DFT-PBEsol run on Nb2TaCN2 [P3m1] finished: bulk modulus = 327 GPa
DFT-PBE run on Ti7O6N3 [P-6], ISPIN = 1 finished: bulk modulus = 223 GPa
DFT-PBEsol run on pyrite-type RhSe2 finished: bulk modulus = 137 GPa
PET-OMAD-S (machine-learned potential) run on PbSb2O6-type SrSb2O6 [P-31m] finished: bulk modulus = 93 GPa
DFT-r2SCAN run on Nb3Zn4Al3 [Cmmm] finished: bulk modulus = 139 GPa
PET-OMat-S (machine-learned potential) run on TiAgMoAl5 [P4/mmm] finished: bulk modulus = 119 GPa
DFT (LDA) run on BaMg2Sb2 [P-3m1], with the lattice vectors of BaMg2Bi2 finished: bulk modulus = 33 GPa
DFT-PBE run on rock salt AgBr [Fm-3m] finished: bulk modulus = 39 GPa [measured: bulk modulus 40.5 GPa (rock salt, single crystal, 300 K, adiabatic, from single-crystal elastic constants, ultrasonic pulse)]